DFT results

Within r²SCAN+rVV10, CsAgH2 [I4/mcm] is found to have a pressure coefficient of the mean refractive index of 69.96 10⁻³ per GPa, a maximum stress-optic coefficient of 82 per TPa, a highest AO figure of merit for longitudinal acoustic waves of 211.79 10⁻¹⁵ s³/kg and a largest Brillouin scattering figure of merit n⁷p²/ρv of 775.9 10⁻⁹ m² s/kg.
Rb2BeSiO4 [F-43m] was studied in r2SCAN, where its pressure coefficient of the mean refractive index equals 2.15 10⁻³ per GPa, its maximum stress-optic coefficient equals 1.2 per TPa, its highest AO figure of merit for longitudinal acoustic waves equals 0.29 10⁻¹⁵ s³/kg and its largest Brillouin scattering figure of merit n⁷p²/ρv equals 21.8 10⁻⁹ m² s/kg.
Ba(SeH)2 [P-1] was studied in r²SCAN+rVV10, where its pressure coefficient of the mean refractive index equals 47.85 10⁻³ per GPa, its highest AO figure of merit for longitudinal acoustic waves equals 149.87 10⁻¹⁵ s³/kg and its largest Brillouin scattering figure of merit n⁷p²/ρv equals 1476 10⁻⁹ m² s/kg.
KF2 [I4/mmm] was studied in r²SCAN+rVV10, where its pressure coefficient of the mean refractive index equals 28.71 10⁻³ per GPa, its highest AO figure of merit for longitudinal acoustic waves equals 49.96 10⁻¹⁵ s³/kg and its largest Brillouin scattering figure of merit n⁷p²/ρv equals 1280 10⁻⁹ m² s/kg.
CsBiF6 [R-3] was studied in r2SCAN, where its pressure coefficient of the mean refractive index equals 33.85 10⁻³ per GPa, its maximum stress-optic coefficient equals 9.24 per TPa and its highest AO figure of merit for longitudinal acoustic waves equals 28.3 10⁻¹⁵ s³/kg.
CaTeF6 [P1] was studied in r²SCAN+rVV10, where its pressure coefficient of the mean refractive index equals 31.58 10⁻³ per GPa, its highest AO figure of merit for longitudinal acoustic waves equals 21.21 10⁻¹⁵ s³/kg and its largest Brillouin scattering figure of merit n⁷p²/ρv equals 274.6 10⁻⁹ m² s/kg.
Rb2AlBO4 [F-43m] was studied in r2SCAN, where its pressure coefficient of the mean refractive index equals 1.28 10⁻³ per GPa, its maximum stress-optic coefficient equals 1.59 per TPa, its highest AO figure of merit for longitudinal acoustic waves equals 0.16 10⁻¹⁵ s³/kg and its largest Brillouin scattering figure of merit n⁷p²/ρv equals 15.1 10⁻⁹ m² s/kg.
CsBiO2 [C2/c] was studied in r²SCAN+rVV10, where its pressure coefficient of the mean refractive index equals 34.33 10⁻³ per GPa, its maximum stress-optic coefficient equals 40.59 per TPa, its highest AO figure of merit for longitudinal acoustic waves equals 68.93 10⁻¹⁵ s³/kg and its largest Brillouin scattering figure of merit n⁷p²/ρv equals 456 10⁻⁹ m² s/kg.
Within r²SCAN+rVV10, TlBS2 [R-3m] is found to have a pressure coefficient of the mean refractive index of 71.13 10⁻³ per GPa, a maximum stress-optic coefficient of 44.54 per TPa, a highest AO figure of merit for longitudinal acoustic waves of 216.3 10⁻¹⁵ s³/kg and a largest Brillouin scattering figure of merit n⁷p²/ρv of 2642.7 10⁻⁹ m² s/kg.
ZnSb2O4 [P42/mbc] was studied in r²SCAN+rVV10, where its pressure coefficient of the mean refractive index equals 16.87 10⁻³ per GPa, its highest AO figure of merit for longitudinal acoustic waves equals 47.7 10⁻¹⁵ s³/kg and its largest Brillouin scattering figure of merit n⁷p²/ρv equals 441.5 10⁻⁹ m² s/kg.
CsIO3 [R3m] was studied in r2SCAN, where its pressure coefficient of the mean refractive index equals 42.62 10⁻³ per GPa, its maximum stress-optic coefficient equals 50.1 per TPa and its highest AO figure of merit for longitudinal acoustic waves equals 76.3 10⁻¹⁵ s³/kg.
Within r2SCAN, Ra2H3Br [P-3m1] is found to have a pressure coefficient of the mean refractive index of 19.53 10⁻³ per GPa, a maximum stress-optic coefficient of 10.17 per TPa and a highest AO figure of merit for longitudinal acoustic waves of 16.1 10⁻¹⁵ s³/kg.